germanium monosulfide (GeS) [R3m]
functional: r²SCAN+rVV10
nearest-neighbour Ge–S distance: 2.51 Å

Ga2LaPd2Sc(10-10) [P-3m1], 7.7 Å thick film
functional: r²SCAN+SOC
calculated band gap: 0.00 eV

FrGaO2 [I-42d]
functional: GGA-PBEsol
static k value: 13.8

Pt2RhW [Pmmn]
functional: r²SCAN
V/N: 14.8 Å³ per atom

Cl6Fr2Pa [P-3m1]
functional: r²SCAN+rVV10 shifted to the HSE06 gap
index of refraction at 589 nm for light polarized perpendicular to the c-axis: 1.73
refractive index for 589 nm light polarised parallel to the c-axis: 1.71

FeTi [Pm-3m]
functional: r²SCAN+DMFT at 600 K with a fixed double counting
magnetic-ion character at the poorer band edge in DMFT, set to 0 if gapless or if a wide band determines the gap: 0.00 %

Mo2N5Sr2 [Pmm2]
functional: r²SCAN
colour parameter L*: 60
a* coordinate in CIELAB color space: -4
CIELAB b*: -5
CIE 1976 a,b chroma: 6

Ag4Zn2Ga5 [C2/m]
functional: r²SCAN
V/N: 16.7 Å³ per atom

Ca5P6Sn2 [Pbam]
functional: r²SCAN
vibrational Helmholtz energy A_vib at 50 K: 35 meV atom⁻¹
vibrational Helmholtz energy A_vib at 100 K: 32 meV atom⁻¹
vibrational Helmholtz energy A_vib at 200 K: 16 meV atom⁻¹
vibrational Helmholtz energy A_vib at 298 K: -11 meV atom⁻¹
vibrational Helmholtz energy A_vib at 600 K: -136 meV atom⁻¹
vibrational Helmholtz energy A_vib at 1000 K: -360 meV atom⁻¹

strontium scandate (SrSc2O4) [Cmcm], T = 300 K
functional: r²SCAN
cubic anharmonicity of the forces at classical thermal amplitudes as a percentage of the harmonic term: 14
4ph percentage of the scattering rate of heat-carrying modes: 6
coherence contribution to lattice thermal conductivity in percent: 5

PS2Se2Y [P-1]
functional: r²SCAN+rVV10
nearest-neighbour P–S distance: 2.00 Å
nearest-neighbour P–Se distance: 2.22 Å
nearest-neighbour Y–S distance: 2.72 Å

GeSiZr2 [P2_1/m]
functional: r²SCAN
nearest-neighbour Si–Si distance: 2.48 Å
nearest-neighbour Ge–Ge distance: 2.62 Å
nearest-neighbour Zr–Si distance: 2.73 Å

BCu2GaSe4 [I-4], holes
functional: HSE06+SOC
largest ratio of power factor to scattering time at 300 K: 9.9 ×10¹⁰ W/(m K² s)
largest ratio of power factor to scattering time at 600 K: 35 ×10¹⁰ W/(m K² s)
largest ratio of power factor to scattering time at 900 K: 59 ×10¹⁰ W/(m K² s)

AuMg4PdRh2 [R-3m]
functional: r²SCAN
absorption cross section per unit volume of a small sphere in water from 400 to 700 nm: 22 μm²/μm³
absorption cross section per unit volume of a small sphere in water from 700 to 1350 nm: 5.1 μm²/μm³

La2PtSi2 [C2/m]
functional: r²SCAN
single-crystal elastic constant C11: 131 GPa
single-crystal elastic constant C12: 52.6 GPa
single-crystal elastic constant C13: 57.9 GPa
single-crystal elastic constant C22: 149 GPa
single-crystal elastic constant C23: 53.7 GPa
single-crystal elastic constant C33: 132 GPa

BiCl6GeNa [P4_2nm]
functional: r²SCAN+rVV10
sodium electric field gradient (V_zz): -0.097 ×10²¹ V/m²
electric field gradient asymmetry η at the sodium nucleus: 0.50
magnitude of e²qQ/h at the Na site: 0.245 MHz
maximum sodium nuclear quadrupole resonance (NQR) frequency: 0.128 MHz
bismuth electric field gradient (V_zz): 5.57 ×10²¹ V/m²
electric field gradient asymmetry η at the bismuth nucleus: 0.57

Hf2CuIn [I4/mmm]
functional: GGA-PBEsol
elastic stiffness c33: 171.4 GPa
elastic stiffness c44: 87.99 GPa
Poisson's ratio (Voigt–Reuss–Hill average): 0.292
polycrystalline longitudinal sound velocity: 4.094 km s⁻¹
speed of sound (shear waves, polycrystal): 2.217 km s⁻¹
Debye temperature (elastic): 278.8 K

Ge2TeSe [R3m], interstitial Se, in the growth that favours it most
functional: r²SCAN+rVV10 with HSE06 band edges
remark: further charges may be stable
energy of formation for net charge 0 with the electron chemical potential at the VBM: 1.02 eV
energy of formation for net charge -1 with the electron chemical potential at the VBM: 1.03 eV
energy of formation for net charge -2 with the electron chemical potential at the VBM: 1.07 eV

tungsten diselenide (WSe2) [P-6m2]
functional: r²SCAN+rVV10
averaged W self-IFC: 370 N/m
averaged Se self-IFC: 206 N/m

silver indium telluride (AgInTe2) [Pna2_1]
functional: r²SCAN+rVV10 and r²SCAN
maximum longitudinal piezoelectric coefficient e_33*: 0.11 C/m²
maximum d_33 over all directions: 3.1 pC/N
highest shear-mode piezoelectric charge coefficient: 5.8 pC/N
magnitude of d_h: 0.8 pC/N
piezoelectric voltage constant g_33 maximized over crystal orientation: 30.3 mV m/N
max. thickness-mode k²: 0.2 %

MoNbPd6 [Pmm2]
functional: r²SCAN
single-crystal elastic constant C44: 80.6 GPa
single-crystal elastic constant C55: 66.8 GPa
single-crystal elastic constant C66: 43.6 GPa

CaLaZnSn [F-43m]
functional: r²SCAN
mean Bader basin volume V_Bader of Ca: 15.3 Å³
mean Bader basin volume V_Bader of La: 25.7 Å³
mean Bader basin volume V_Bader of Zn: 29.1 Å³
mean Bader basin volume V_Bader of Sn: 41.1 Å³

Ga3Ir4La2Ti [P-4m2]
functional: r²SCAN
bulk modulus K: 141 GPa

F6MoRb2 [P-3m1]
functional: r²SCAN+U
Curie-Weiss temperature θ_CW: -0.73 K

CuP10 [P-1], H interstitial defect (H_i)
functional: HSE
transition level (+1/−1) above E_v: 1.14 eV
transition level (+1/−1) below E_c: 0.53 eV

MoRe2S3Se2Te [Cm]
functional: r²SCAN+rVV10
remark: doubtful: the cell and its end members may not have kept one structure
mixing enthalpy with respect to Cm Mo3S3Se2Te and Cm Re3S3Se2Te: -7.926 meV atom⁻¹

AsSe2 [C2], neutral As vacancy, site 4c at 0.13 0 0.44, As-rich
functional: r²SCAN+rVV10
remark: ends as Se on As's site beside a vacancy of Se
formation energy: 1.47 eV

LaAs2 [P21/c], electrons
functional: HSE06+SOC
thermopower S with 1e+18 carriers/cm³ at 900 K: -40 uV/K
thermopower S with 1e+19 carriers/cm³ at 900 K: -180 uV/K
thermopower S with 1e+20 carriers/cm³ at 900 K: -205 uV/K
thermopower S with 1e+21 carriers/cm³ at 900 K: -73 uV/K

B2Rh6Sn5 [P-62m]
functional: PBEsol+SOC
Drude plasma frequency: 3.3 eV
rms Fermi velocity √⟨v_F²⟩: 0.50 ×10⁶ m/s
ħω_ln: 17 meV
coupling-weighted RMS phonon energy: 25 meV
electron-phonon coupling constant λ times mean square phonon energy: 110 meV²
phonon energy at which the cumulative electron-phonon coupling λ(ω) reaches half its total: 16 meV

C10H12N4O5 [P-1]
functional: r²SCAN+rVV10
carbon 2p occupation number per atom: 2.5
mean energy of the filled carbon 2p states measured from the valence band edge: -5.04 eV
hydrogen 1s occupation number per atom: 0.6
mean energy of the filled hydrogen 1s states measured from the valence band edge: -6.68 eV
oxygen 2p occupation number per atom: 4.8
mean energy of the filled oxygen 2p states measured from the valence band edge: -2.65 eV

Bi4InPd15 [P4/mmm], O interstitial defect (O_i)
functional: r²SCAN
single-atom oxygen binding energy in the host: 0.17 eV
volume occupied by a single inserted O atom: 12.6 Å³
change in total magnetic moment of the cell on adding one O atom: 0.00 μB

Cs2CuBrCl3 [I4mm]
functional: r²SCAN+U+rVV10
energy above the convex hull: 33 meV atom⁻¹
mass per unit volume: 3.95 g/cm^3